Computed values

formula, space group, functional, inverse range of the screening [Å⁻¹]
olivine-type calcium orthogermanate, -, a fit to the RPA's screening (on r2SCAN's bands), 1.38
Li3Mg2ZnAs3, Imm2, a fit to the RPA's screening (on r2SCAN's bands), 1.15
rubidium tetrafluoroaluminate, P4/mbm, a fit to the RPA's screening (on r2SCAN's bands), 1.47